Task: estimate the PET-OMat-S (machine-learned potential) result for Ti3Mo2Cu in P4/mmm.
Answer: formation enthalpy -0.10 eV/atom